Q: What does r²SCAN give for rhombohedral Sr$_{4}$PtO$_{6}$ in No. 167 (calculated at 300 K)?
A: The lattice thermal conductivity within one 100 nm grain (a) is 2.6 W/(m K), the lattice thermal conductivity within one 100 nm grain (b) is 2.6 W/(m K) and the lattice thermal conductivity within one 100 nm grain (c) is 3.1 W/(m K).